First-principles data

Calculations on delafossite CuAlO2 [R-3m] with vdW-DF-cx yield a unit cell volume (hexagonal axes) of 120.0 Å³ and a number of formula units Z of 3.
Calculations on WFeGe [#216] with rev-vdW-DF2 yield a cell volume V (Z = 4) of 175.9 Å³.
Calculations on imiterite (Ag2HgS2) [#14] with HSE06 yield a cell volume V (10 atoms) of 210.6 Å³.
Calculations on chalcopyrite CuGaS2 [I-42d] with HSE06 yield a cell volume (16 atoms) of 303.2 Å³ and a volume per atom of 18.95 Å³.
Calculations on ScIn2GaN4 [#156] with PBEsol yield a unit-cell volume of 113.0 Å³ and a number of formula units Z of 1.
Calculations on Au2Te2Se [#12] with r²SCAN (remark: doubtful: the cells may differ in a second way, such as a distortion that only some of them made, so their differences needn't come from the stated change) yield a cell volume V of 237.5 Å³, a number of atoms in the cell of 10 and a volume per atom of 23.75 Å³.
With PBEsol, we obtain for Co3Ni3Cu [P63/m] a conventional cell volume of 147.4 Å³ and a number of atoms in the cell of 14.
Calculations on Ga3AlNAs3 [#6] with r2SCAN+D4 yield a unit cell volume of 151.6 Å³, a number of atoms in the cell of 8 and a volume per atom of 18.95 Å³.